First-principles data

Hf2GaC (R3m) was studied in SCAN+rVV10 (remark: doubtful: the average over energy may be far from the value at the Fermi level itself, and can even change the other way), where its density of states within about 0.2 eV of the Fermi level equals 0.245 states/eV per atom.

Within r²SCAN, Nb₅Sn (Cmmm) is found to have a density of states within about 0.2 eV of the Fermi level of 0.798 states/eV per atom, a shear modulus (Hill average) of 53.56 GPa, a Young's modulus (Hill average) of 145.4 GPa, a Poisson's ratio (Hill average) of 0.357, a longitudinal speed of sound in a polycrystal of 5.255 km/s and a transverse speed of sound in a polycrystal of 2.479 km/s.

Within HSE, GeSi₆C (P3m1) (constrained to the SnSi₆C lattice) is found to have a density of states within about 0.2 eV of the Fermi level of 0.030 states/eV per atom.

Within HISS, YSc₄Pd₅(110) surface (P4/mmm) (9.4 Å slab) (remark: doubtful) is found to have a density of states within about 0.2 eV of the Fermi level of 0.522 states/eV per atom.

CaRu2GeAs (I4mm) (on the lattice of SrRu2GeAs) was studied in r²SCAN+SOC, where its density of states within about 0.2 eV of the Fermi level equals 0.528 states/eV per atom.

MgPdGa (I4mm) was studied in GGA-PBEsol, where its density of states within about 0.2 eV of the Fermi level equals 0.282 states/eV per atom, its mean Fermi velocity equals 8.612 10⁵ m/s, its shear modulus (Hill average) equals 40.89 GPa, its Young's modulus (Hill average) equals 106.9 GPa, its elastic constant C11 equals 129.7 GPa and its elastic constant C12 equals 103.4 GPa.

Within r²SCAN, CsFe₂P₂ (I4/mmm) is found to have a density of states within about 0.2 eV of the Fermi level of 0.677 states/eV per atom, a shear modulus (Hill average) of 38.72 GPa, a Young's modulus (Hill average) of 95.48 GPa, an elastic constant C11 of 139.1 GPa, an elastic constant C12 of 48.95 GPa and an elastic constant C13 of 29.10 GPa.

UPdGa (P-62m) was studied in HSE, where its density of states within about 0.2 eV of the Fermi level equals 0.385 states/eV per atom, its spin polarisation near the Fermi level equals -4.18 % and its largest spin moment on one atom equals 2.078 μB.

Zr₂N (I4₁/amd) (+4.5% biaxial strain parallel to (001)) was studied in mBEEF, where its density of states within about 0.2 eV of the Fermi level equals 0.567 states/eV per atom, its energy relative to the unstrained cell equals 60.09 meV/atom and its mean in-plane stress, positive in tension equals 11.69 GPa.

Within GGA-PBEsol, Nb2W5 (R-3m) (-0.5% biaxial strain in the (0001) plane) is found to have a density of states within about 0.2 eV of the Fermi level of 0.402 states/eV per atom, an energy relative to the unstrained cell of 1.080 meV/atom and a mean in-plane stress, positive in tension of -2.088 GPa.

Ti₃C(010) surface (Immm) (12.5 Å slab) was studied in GGA-PBEsol, where its density of states within about 0.2 eV of the Fermi level equals 0.898 states/eV per atom.

Within r²SCAN+rVV10, ZrNi₂P₂ (I4/mmm) (-1% biaxial strain parallel to (100)) is found to have a density of states within about 0.2 eV of the Fermi level of 0.294 states/eV per atom, an energy relative to the unstrained cell of 2.856 meV/atom and a mean in-plane stress, positive in tension of -3.774 GPa.

Ti2GaP (R-3m) was studied in GGA-PBEsol, where its density of states within about 0.2 eV of the Fermi level equals 0.576 states/eV per atom, its mean Fermi velocity equals 2.425 10⁵ m/s, its shear modulus (Hill average) equals 42.24 GPa, its Young's modulus (Hill average) equals 113.1 GPa, its elastic constant C11 equals 181.6 GPa and its elastic constant C12 equals 83.77 GPa.

Within WC, CdScRhPt (F-43m) is found to have a density of states within about 0.2 eV of the Fermi level of 0.537 states/eV per atom and a mean Fermi velocity of 3.883 10⁵ m/s.

Within r²SCAN, an ultrathin sheet of Zr₃VTe₈ (R-3m) (1-layer) is found to have a density of states within about 0.2 eV of the Fermi level of 0.396 states/eV per atom.

Within r²SCAN+rVV10, Mn₂Ge (P6₃/mmc) (+1% biaxial strain parallel to (0001), zero out-of-plane strain) is found to have a density of states within about 0.2 eV of the Fermi level of 0.524 states/eV per atom, a spin polarisation near the Fermi level of -26.53 %, a largest spin moment on one atom of 3.479 μB, an energy relative to the unstrained cell of 2.611 meV/atom and a mean in-plane stress, positive in tension of 2.781 GPa.